DFT results

* YInS2 [R-3m]: r2SCAN density 4.318 g/cm³, mean distance to the nearest neighbour 2.865 Å, lattice constant a 3.984 Å, lattice constant c 22.48 Å, mean distance from the Y site to its 6 nearest neighbours 2.751 Å
* ScGaAl2O6 [Pna21]: r2SCAN density 4.37 g/cm³, energy above competing phases 35 meV/atom, cohesive energy 6.22 eV/atom
* Ir2B [R-3m], NM calculation: r2SCAN density 18.19 g/cm³, cohesive energy 6.98 eV/atom, states at Fermi level 0.412 per eV per atom
* LiBiO2 [Ibam]: r²SCAN+rVV10 density 7.35 g/cm³, energy above competing phases -15 meV/atom, cohesive energy 4.10 eV/atom
* TiTa [Imma]: r2SCAN density 10.84 g/cm³, mean distance to the nearest neighbour 2.781 Å, lattice constant a 3.351 Å, lattice constant b 4.658 Å, lattice constant c 8.983 Å, mean distance from the Ta site to its 2 nearest neighbours 2.765 Å
* Al5Se8 [F-43m]: r2SCAN density 4.47 g/cm³, energy above competing phases 84 meV/atom, cohesive energy 3.82 eV/atom, states at Fermi level 0.61 per eV per atom
* VCu2Zn [P4/m]: r2SCAN density 8.05 g/cm³, energy above competing phases 56 meV/atom, cohesive energy 3.49 eV/atom, states at Fermi level 0.47 per eV per atom
* a-Fe-B (13 at.% B, balance Fe): r2SCAN (remark: a learned potential made the glass) density 7.46 g/cm³